Simulation summary

wurtzite-derived BeCN2 was studied in HSE06, where its net moment equals 0.00 μB/formula unit.
Within LDA, isoferroplatinum (Pt3Fe) (remark: not the ground state) is found to have a total spin moment of 4.11 μB per formula unit.
Within GGA-PBE, Pt3Ir2Mn3 in Ibam (remark: another spin order may be lower) is found to have a net moment of 3.72 μB/formula unit.
Within HSE06+D3, PbCl2 in P-3m1 is found to have a magnetic moment of 0.00 μB per formula unit.
Within r²SCAN, rocksalt mercury polonide is found to have a net magnetic moment of 0.00 μB/formula unit.
Zr2Mo in P-3m1 was studied in r²SCAN+D4, where its magnetic moment equals 0.00 μB/formula unit.
Within HSE06, Ni2LaO4 in I41/a is found to have a total spin moment of 1.00 μB/formula unit.
Within vdW-DF-cx, Ga6CdCu2Ti3 in P4/mmm is found to have a magnetic moment per formula unit of 0.00 μB.
Within r²SCANh, Mg5SeS4 in R3m is found to have a net moment of 0.00 μB/formula unit.
Within HSE06, Cr2MnGeSe6 in R3 (remark: other calculations of this phase find no net moment) is found to have a magnetic moment of 10.88 μB per formula unit.
Within vdW-DF-cx, Hf8GeTe7Se32 in C2/m is found to have a total spin moment of 0.00 μB per formula unit.
MnAgCs2Cl6 in I4/mmm was studied in r²SCAN+U, where its total spin moment equals 4.0 μB per formula unit.